Simulation summary

LiVF4 [Cmmm]
functional: DFT (r2SCAN)
unit cell volume: 128.4 Å³
number of formula units Z: 2
volume per atom: 10.70 Å³

Ba2ZnV2O8 [P21/c]
functional: BLYP
unit cell volume: 861.1 Å³
number of atoms in the cell: 52